DFT results

r2SCAN+rVV10 run on molybdenum sulfide selenide (P-3m1, #164), calculated at 300 K finished: 50% thermal conductivity accumulation frequency at 100 nm grain size = 97 cm⁻¹, 90% thermal conductivity accumulation frequency at 100 nm grain size = 156 cm⁻¹
r2SCAN run on Ba2O6PtTi (Fm-3m, #225), calculated at 300 K finished: 50% thermal conductivity accumulation frequency at 100 nm grain size = 89 cm⁻¹, 90% thermal conductivity accumulation frequency at 100 nm grain size = 279 cm⁻¹
r2SCAN run on BaNaO9P3 (P212121, #19), calculated at 600 K finished: 50% thermal conductivity accumulation frequency at 100 nm grain size = 39 cm⁻¹
r2SCAN+rVV10 run on Cs2S (Pnma), at 300 K finished: 50% thermal conductivity accumulation frequency at 100 nm grain size = 28 cm⁻¹, 90% thermal conductivity accumulation frequency at 100 nm grain size = 76 cm⁻¹
r2SCAN run on yttrium thiophosphate (I41/acd, #142), calculated at 300 K finished: 50% thermal conductivity accumulation frequency at 100 nm grain size = 42 cm⁻¹, 90% thermal conductivity accumulation frequency at 100 nm grain size = 104 cm⁻¹
r2SCAN+rVV10 run on manganese phosphorus triselenide (R-3, #148), calculated at 300 K finished: 50% thermal conductivity accumulation frequency at 100 nm grain size = 46 cm⁻¹, 90% thermal conductivity accumulation frequency at 100 nm grain size = 99 cm⁻¹
r2SCAN run on calcium thioaluminate (Fddd, #70), calculated at 300 K finished: 50% thermal conductivity accumulation frequency at 100 nm grain size = 67 cm⁻¹, 90% thermal conductivity accumulation frequency at 100 nm grain size = 246 cm⁻¹
r2SCAN run on CaBe(PO4)F (P21/c), at 300 K finished: 50% thermal conductivity accumulation frequency at 100 nm grain size = 95 cm⁻¹, 90% thermal conductivity accumulation frequency at 100 nm grain size = 379 cm⁻¹
r2SCAN+rVV10 run on Th3P4-type As4Th3, calculated at 300 K finished: 50% thermal conductivity accumulation frequency at 100 nm grain size = 60 cm⁻¹, 90% thermal conductivity accumulation frequency at 100 nm grain size = 111 cm⁻¹
r2SCAN run on Mo2NdO8Tl (P4/nnc, #126), calculated at 300 K finished: 50% thermal conductivity accumulation frequency at 100 nm grain size = 93 cm⁻¹, 90% thermal conductivity accumulation frequency at 100 nm grain size = 321 cm⁻¹
r2SCAN+rVV10 run on WMoTeSe3 (P-6m2), at 600 K finished: 50% thermal conductivity accumulation frequency at 100 nm grain size = 75 cm⁻¹, 90% thermal conductivity accumulation frequency at 100 nm grain size = 120 cm⁻¹
r2SCAN run on CBBF (R32, #155), calculated at 300 K finished: 50% thermal conductivity accumulation frequency at 100 nm grain size = 265 cm⁻¹, 90% thermal conductivity accumulation frequency at 100 nm grain size = 572 cm⁻¹